{"compound": "VWN", "space_group": "P4/nmm", "method": "hybrid DFT (HSE06)", "theoretical energy gap including spin-orbit interaction [eV]": 0.00}